Calculated properties

compound & space group & case & method & remark & result \\
\hline
LiMoFeAl & F-43m & - & r2SCAN meta-GGA & - & 4d-projected local density of states at the Fermi level per eV per molybdenum atom 0.075; 3d-projected local density of states at the Fermi level per eV per iron atom 0.037; 3p-projected local density of states at the Fermi level per eV per aluminum atom 0.057 \\
PdNiSn4 & R-3m & on the lattice of CoNiSn4 & GGA-PBEsol & - & lowest optical-branch frequency at the BZ center (negative for an imaginary mode) 68.72 cm^-1 \\
CaY2O4 & Cmcm & oxygen vacancy (V_O), direct coordinates 0 0.47 0.25, Wyckoff symbol 4c & HSE06 hybrid DFT & further charges may be stable & (1+/2+) CTL above the VBM 3.06 eV; (1+/2+) CTL below the CBM 1.66 eV; (0/1+) CTL above the VBM 4.34 eV; (0/1+) CTL below the CBM 0.38 eV \\
SrIrCu & Imma & - & r2SCAN meta-GGA & - & 4d-projected local density of states at the Fermi level per eV per strontium atom 0.35; 5d-projected local density of states at the Fermi level per eV per iridium atom 0.79; 3d-projected local density of states at the Fermi level per eV per copper atom 0.12 \\
V4Cr3Ru2 & P-3m1 & - & r2SCAN meta-GGA & - & mean net atomic charge of V from Bader analysis 0.78 e; mean net atomic charge of Cr from Bader analysis 0.05 e; mean net atomic charge of Ru from Bader analysis -1.63 e \\
YPtAg2 & I4/mmm & - & r2SCAN meta-GGA & - & avg. Im ε_inter for λ from 800 to 2500 nm 14 \\
MnIn5 & I4/mcm & - & r2SCAN meta-GGA & - & magnetization M 0.0 Bohr magnetons per atom \\
Cd3BeTe4 & I-42m & aluminum incorporated on the beryllium sublattice (Al_Be) & r²SCAN+rVV10 with HSE06 band edges & - & (0/1+) CTL above the VBM 2.05 eV; (0/1+) CTL below the CBM 0.02 eV \\